Q: What does DFT (PBEsol) give for the rhombohedral intermetallic Sr2Cu3Zn8Al6 (10-11) surface [No. 166]?
A: The work function φ is 3.7 eV.

Task: estimate the r2SCAN+rVV10 result for a film of Sc (0001) on Si2N2O (110) (remark: this method failed its lab check).
Answer: interfacial work of separation 2.86 J/m² and effective work of adhesion min(W_sep, 2γ_metal) 2.86 J/m²

Task: estimate the DFT (r2SCAN) result for tetragonal intermetallic MnFe4Al3 [No. 123].
Answer: CIE 1976 lightness 79, CIELAB red-green coordinate a* 0.00, CIELAB b* 3 and CIELAB chroma C* 3

Task: estimate the DFT (LDA) result for CsBiSTe [R3m] (remark: without LO-TO splitting).
Answer: highest optical phonon frequency at Γ 210 1/cm